DFT results

1. ScHf2Al6 [P6/mmm]: r²SCAN plasma frequency 4.43 eV, Fermi-surface rms average of v_F 6.31 ×10⁵ m/s, resistivity–mean free path product (ρλ) 16.2 ×10⁻¹⁶ Ω m², ω_p,min 2.86 eV, highest plasma frequency ω_p in any direction 6.53 eV, resistivity × MFP along the best axis 7.88 ×10⁻¹⁶ Ω m²
2. Pb2EuCa [P4/mmm]: r²SCAN plasma frequency 4.49 eV, Fermi-surface rms average of v_F 7.68 ×10⁵ m/s, resistivity–mean free path product (ρλ) 20.5 ×10⁻¹⁶ Ω m², ω_p,min 1.90 eV, highest plasma frequency ω_p in any direction 5.33 eV, resistivity × MFP along the best axis 15.3 ×10⁻¹⁶ Ω m²